Simulation summary

formula, symmetry, system, method, remark, result
Fe4Al3, No. 139, -, r2SCAN meta-GGA, -, lowest optical phonon frequency at Γ (imaginary shown as negative) 136.9 cm⁻¹
tetragonal Y2BiO2(101)/cubic Y2O3(110) stack, -, -, r²SCAN+rVV10, this method failed a lab check: work of separation, work of separation per unit area 1.76 J/m2
Ag2Cu3, No. 166, -, r2SCAN meta-GGA, -, ρλ product along [001] 13.07 10⁻¹⁶ Ω m²
C12H10Cl2N2O4Pd, No. 2, -, r²SCAN+rVV10, -, distance between the nearest palladium and chlorine atoms 2.31 angstrom
ordered Hf0.25Zr0.75Mo2, No. 160, -, r2SCAN meta-GGA, -, interband contribution to ε2 at 3 eV 22; interband contribution to ε2 at 5 eV 13
Ni9Zn2Sn, No. 123, -, r2SCAN meta-GGA, -, ωp 3.91 eV; √⟨v_F²⟩ 3.19 ×10⁵ m/s; electrical resistivity times electron MFP 12.7 ×10⁻¹⁶ Ω m²; minimum plasma frequency 3.36 eV; maximum plasma frequency 4.16 eV; resistivity scaling figure of merit ρλ for the best axis 11.0 ×10⁻¹⁶ Ω m²
Ta3As, No. 223, same cell size and shape as V3As, BEEF-vdW, -, lowest optical phonon frequency at Γ (imaginary shown as negative) 154.4 cm⁻¹
Sr2Pd3AgSb4, No. 115, -, r2SCAN meta-GGA, -, reflectance at 450 nm 27 %; reflectance at 550 nm 39 %; reflectance at 633 nm 58 %; reflectance at 650 nm 60 %
ZnFe2F6, No. 14, -, r²SCAN+U, -, heat of formation -2.51 eV/atom
Sc4Ga2O, No. 11, -, r2SCAN meta-GGA, -, n(O 2p) per atom summed over filled states 4.9; DOS-weighted average of E − EF over occupied O 2p states -6.17 eV
Ag5Al, C2/m, -, r2SCAN meta-GGA, -, C44 21.7 GPa; C55 24.9 GPa; C66 35.4 GPa; C15 16.8 GPa; C25 -18.1 GPa; C35 2.0 GPa
Ba2CaYCo8O14, No. 1, -, r²SCAN+U, -, B/G 3.22; compressional wave velocity 5.59 km s⁻¹; sound velocity vT (shear mode) 2.62 km s⁻¹; average speed of sound 2.95 km s⁻¹; θ_Debye 368 K; minimum lattice thermal conductivity κ_min 1.1 W/m·K
MgCdZn2O4, I-42m, -, SevenNet-l3i5 (machine-learned potential), -, heat of formation -1.61 eV/atom
amorphous Ti55Ta30Cu15, -, -, r2SCAN meta-GGA, a learned potential made the glass; some cells are partly ordered, ρ 8.92 g/cc
InTeS, Cmcm, at 4.5 GPa, HSE06 hybrid DFT, -, calculated band gap 0.00 eV
Nd3TaO7, No. 20, for T = 300 K, r2SCAN meta-GGA, -, phonon thermal conductivity in the a direction inside one 100 nm grain 1.6 W/m·K; b-axis κph within one 100 nm crystallite 1.9 W/m·K; c-axis κph within one 100 nm crystallite 2.9 W/m·K